DFT results

According to HSE06 + SOC, holes in MgZr₂O₅ (space group Cmcm) has a Seebeck coefficient S at T = 300 K and doping concentration 1e+18 cm⁻³ of 668 μV K⁻¹, a Seebeck coefficient S at T = 300 K and doping concentration 1e+19 cm⁻³ of 470 μV K⁻¹, a Seebeck coefficient S at T = 300 K and doping concentration 1e+20 cm⁻³ of 275 μV K⁻¹ and a Seebeck coefficient S at T = 300 K and doping concentration 1e+21 cm⁻³ of 109 μV K⁻¹.
At the r²SCAN level, Sr2Pt4ZnAl3 (space group P-4m2) shows a B_0 of 104 GPa.